Simulation summary

Formula & Symmetry & Functional & Superconducting gap parameter Δ without local 4f moments [meV] & Relative spread of the superconducting gap, neglecting 4f magnetic moments [%] & London penetration length excluding 4f moments [nm] & ξ (no 4f moments) [nm] & Electronic specific heat coefficient γ including electron-phonon enhancement [mJ/(K² mol of formula units)] & D(EF) including both spins [per eV per atom] \\
\hline
InPdPr & P-62m & DFT (r2SCAN) & 1.4 & 35 & 82 & 22 & 17 & 1.16 \\